Simulation summary

We ran rVV10 on Zn substituting for Hg in Ca2HgI4 (R-3m) (1 in 4) and found that its avg. dopant–NN distance (6 neighbors) is 3.620 Å and its ΔV_atom/V_atom is 1.378 %.